First-principles data

At the r2SCAN meta-GGA level, Sc6AsS3 (space group P2_1/m, No. 11) shows a volume of the conventional unit cell of 393.4 Å³, a number of atoms in the cell of 20 and a volume per atom of 19.67 Å³.
At the DFT (PBEsol) level, InAu2Ti (space group Fm-3m, No. 225) shows a volume of the conventional unit cell of 282.3 Å³, a number of formula units Z of 4 and a volume per atom of 17.64 Å³.
At the DFT (PBEsol) level, Pt3Ti2 (space group Cmcm, No. 63) shows a volume of the conventional unit cell (Z = 4) of 305.2 Å³.
At the PET-OMAD-S (machine-learned potential) level, ZrHfC2 (space group P-6m2) shows a volume of the conventional unit cell (4 atoms) of 49.78 Å³ and a volume per atom of 12.45 Å³.
At the r2SCAN meta-GGA level, SnCdO2 (space group P4mm, No. 99) shows a volume of the conventional unit cell of 69.18 Å³ and a number of formula units Z of 1.
According to r2SCAN meta-GGA, Au4Nb5Si4 (space group I4/m, No. 87) has a volume of the conventional unit cell of 425.1 Å³ and a number of atoms in the cell of 26.
At the SevenNet-l3i5+D3(BJ) (machine-learned potential) level, SrAl2O4 (strontium monoaluminate) (space group Ama2, No. 40) shows a volume of the conventional unit cell of 388.9 Å³, a number of formula units Z of 4 and a volume per atom of 13.89 Å³.
According to r2SCAN meta-GGA, CsInO2 (space group I-42d) has a volume of the conventional unit cell of 337.4 Å³ and a number of formula units Z of 4.
At the optB86b-vdW level, Al3CuNi2 (space group Cmmm, No. 65) shows a volume of the conventional unit cell of 147.2 Å³ and a number of atoms in the cell of 12.
According to r2SCAN+U, Co3Cu3Te2O12 (space group R-3, No. 148) has a volume of the conventional unit cell (hexagonal axes) of 1321 Å³, a number of atoms in the cell of 120 and a volume per atom of 11.01 Å³.
According to DFT (PBEsol), LaY2ScO6 (space group Cm) has a volume of the conventional unit cell of 270.2 Å³ and a number of formula units Z of 2.
At the r2SCAN+rVV10 level, HfCs2S4 (space group Cmcm, No. 63) shows a volume of the conventional unit cell (28 atoms) of 846.7 Å³.
According to r2SCAN meta-GGA, ordered K0.5Li0.5I (space group Cmcm, No. 63) has a volume of the conventional unit cell (16 atoms) of 604.8 Å³ and a volume per atom of 37.80 Å³.
According to rigid-ion Morse (force field), TiSnSr2O6 (space group P4/mmm, No. 123) has a volume of the conventional unit cell of 127.8 Å³, a number of atoms in the cell of 10 and a volume per atom of 12.78 Å³.
At the r2SCAN meta-GGA level, SnGaCu2La (space group P4/nmm, No. 129) shows a volume of the conventional unit cell of 198.4 Å³ and a number of atoms in the cell of 10.
According to r2SCAN meta-GGA, Hf5BSn3 (space group P6_3/mcm, No. 193) has a volume of the conventional unit cell (Z = 2) of 353.2 Å³.
At the r2SCAN meta-GGA level, Mg2MnPCl3 (space group P3m1) shows a volume of the conventional unit cell (14 atoms) of 303.7 Å³.
At the DFT (PBEsol) level, ordered Sr1.75Ca0.25As (space group C2/m, No. 12) shows a volume of the conventional unit cell (24 atoms) of 741.8 Å³.
According to HSE06 hybrid DFT, Ga2Nb3 (space group P4/mbm, No. 127) has a volume of the conventional unit cell of 166.3 Å³, a number of formula units Z of 2 and a volume per atom of 16.63 Å³.
At the BEEF-vdW level, C18H12Br4 (space group P-1) shows a volume of the conventional unit cell (Z = 1) of 491.8 Å³ and a volume per atom of 14.47 Å³.
At the DFT (PBEsol) level, CsO (caesium peroxide) (space group Immm, No. 71) shows a volume of the conventional unit cell (8 atoms) of 203.1 Å³ and a volume per atom of 25.39 Å³.
According to r2SCAN meta-GGA, hexagonal barium vanadium trisulfide (space group P6_3/mmc, No. 194) has a volume of the conventional unit cell of 224.3 Å³ and a number of atoms in the cell of 10.
At the DFT (PBE) level, Li3Ga (space group Pm-3m) shows a volume of the conventional unit cell of 66.44 Å³, a number of formula units Z of 1 and a volume per atom of 16.61 Å³.
At the r2SCAN meta-GGA level, Sn3InIr2Sr2 (space group Cm, No. 8) shows a volume of the conventional unit cell of 388.8 Å³ and a number of formula units Z of 2.